First-principles data

* Ba$_3$Pd$_2$Zn$_4$ (C2/m): DFT-r2SCAN states at the Fermi level per eV per atom of its element (Ba 5d) 0.98, states at the Fermi level per eV per atom of its element (Pd 4d) 0.14, states at the Fermi level per eV per atom of its element (Zn 3d) 0.006
* Cu$_3$GaTe$_4$ (Pmn2$_1$): r2SCAN+rVV10 states at the Fermi level per eV per atom of its element (Cu 3d) 0.39, states at the Fermi level per eV per atom of its element (Ga 4s) 0.010, states at the Fermi level per eV per atom of its element (Ga 4p) 0.10, states at the Fermi level per eV per atom of its element (Te 5s) 0.010, states at the Fermi level per eV per atom of its element (Te 5p) 0.71